Computed values

| Compound | Space group | Theory | Result |
|---|---|---|---|
| GaCo5Sc2B2 | P4/mbm | DFT (PBEsol) | elastic shear modulus 110 GPa; elastic modulus (E) 280 GPa |
| Ru2LaSrGe2 | P4mm | DFT (r2SCAN) | elastic shear modulus 35.8 GPa; elastic modulus (E) 88.2 GPa; Poisson's ratio (μ) 0.23; density 6.98 g/cm^3; bulk modulus (K) 43.0 GPa; universal elastic anisotropy index 2.5 |
| Ga2Pt3Ba | P6/mmm | DFT (r2SCAN) | elastic shear modulus 56.8 GPa; elastic modulus (E) 149 GPa; Poisson's ratio (μ) 0.31; density 12.5 g/cm^3; bulk modulus (K) 129 GPa; universal elastic anisotropy index 0.06 |
| SnGaMg6 | P4/mmm | DFT (r2SCAN) | elastic shear modulus 27.5 GPa; elastic modulus (E) 68.9 GPa; Poisson's ratio (μ) 0.26; density 3.28 g/cm^3; bulk modulus (K) 46.9 GPa; universal elastic anisotropy index 0.03 |